| Compound | Space group | Theory | Result |
|---|---|---|---|
| K2TaNbO6 | R3m | DFT-PBEsol | cell volume V (hexagonal axes) 381.9 Å³; number of formula units Z 3 |
| Nb2WAu2 | I4/mmm | DFT-PBEsol | cell volume V (10 atoms) 168.1 Å³ |
| VPdAu | I4mm | MACE-MPA-0 (machine-learned potential) | cell volume V (6 atoms) 93.41 Å³ |
| rutile TiO2 | - | DFT-r2SCAN | cell volume V (Z = 2) 62.70 Å³; volume per atom 10.45 Å³ |
| LuWF6 | Fm-3m | DFT-HSE06 | cell volume V (Z = 4) 581.9 Å³; volume per atom 18.18 Å³ |
| YZr9O20 | P1 | DFT-r2SCAN | cell volume V 346.5 Å³; number of formula units Z 1 |
| Os | P63/mmc | CHGNet 0.3.0 (machine-learned potential) | cell volume V (2 atoms) 28.72 Å³ |
| Ag3CuBr4 | Pm-3m | r2SCAN+rVV10 | cell volume V (8 atoms) 180.5 Å³; volume per atom 22.56 Å³ |